Crystal & Space group & Case & Method & Remark & Result \\
\hline
CaIrPdSi2 & I-4m2, #119 & - & r²SCAN & - & G-modulus 61.0 GPa; Young modulus 158 GPa; Poisson's ratio ν 0.29; theoretical density 7.74 g/cm³; bulk modulus 127 GPa; elastic anisotropy (universal index) 0.29 \\
Ba4YBi3O12 & Im-3m, #229 & - & r²SCAN & - & ε′(633 nm) 4.4; ε2 at 633 nm 1.9 \\
Mg2HgCdSe4 & I-42m, #121 & V_Mg defect & HSE & further charges may be stable & (3+/2+) CTL above the VBM 0.02 eV; (3+/2+) CTL below the CBM 1.96 eV; (2+/0) CTL above the VBM 0.64 eV; (2+/0) CTL below the CBM 1.34 eV; (0/2-) CTL above the VBM 1.01 eV; (0/2-) CTL below the CBM 0.97 eV \\
In5GaP4As2 & P3m1, #156 & - & r²SCAN & - & E_f -0.4 eV/atom \\
Ti4RhAu & P4/mmm, #123 & - & r²SCAN & metallic, and in good metals electrons carry most of the heat & bulk/shear modulus ratio 2.27; compressional wave velocity 5.44 km/s; S-wave velocity VS 2.86 km/s; average speed of sound 3.20 km/s; θ_Debye 377 K; glass limit of κ_lat 0.97 W/m·K \\
Rb2Ag4S3 & C2/m, #12 & - & r²SCAN & - & E_above_hull 1 meV atom⁻¹; atomisation energy per atom 3.03 eV/atom; theoretical density 5.30 g/cm³ \\
Bi2Pd2O7 & Fd-3m, #227 & - & r2SCAN shifted to the HSE06 gap & - & coefficient of direct absorption for 589 nm light 3.6 per μm; theoretical maximum power conversion efficiency of a 0.5 μm thick solar cell from direct absorption 24.2 % \\
BaMgAl3 & I-4m2, #119 & +2% uniaxial strain along [100] & r²SCAN & - & lowest zone-centre optic mode frequency (negative when imaginary) 108.3 1/cm \\
fluorite-type PtAl2 & Fm-3m, #225 & +2.4% uniaxial strain along [111], other dimensions held & TPSS & - & near-Fermi-level density of states (DOS, window half-width ≈ 0.2 eV) 0.398 states/eV per atom; mean carrier speed at the Fermi energy 9.899 10⁵ m/s; energy difference ΔE with respect to the unstrained lattice 6.066 meV atom⁻¹; uniaxial stress σ (positive in tension) 4.531 GPa \\
iridarsenite (IrAs2) & P21/c & - & HSE06+SOC & - & intrinsic electrical conductivity divided by the relaxation time at 600 K 3.7e-05 ×10¹⁸ per Ω m s; intrinsic electrical conductivity divided by the relaxation time at 900 K 0.0053 ×10¹⁸ per Ω m s \\
MoPd6Au & P4/mmm & - & r²SCAN & metallic, and in good metals electrons carry most of the heat & bulk/shear modulus ratio 2.61; compressional wave velocity 4.80 km/s; S-wave velocity VS 2.42 km/s; average speed of sound 2.71 km/s; θ_Debye 326 K; glass limit of κ_lat 0.87 W/m·K \\
PdP3 & Im-3 & S substituting for P, 1 in 24 & GGA-PBEsol & - & ΔE_sub 0.5 eV \\